La2ZnO4 (Pnma), (210) surface by DFT-r2SCAN -> surface energy γ 0.67 J/m2
Cs3Sc(BO3)2 (P21), (101) surface by DFT-r2SCAN -> surface energy γ 0.27 J/m2